Simulation summary

| Crystal | Space group | Theory | Result |
|---|---|---|---|
| GaN8ScY6 | C2/m | GGA-PBE | cell volume V 440.6 Å³; number of formula units Z 2 |
| TaV4Zr | Cm | HSE06 | cell volume V (Z = 8) 746.2 Å³ |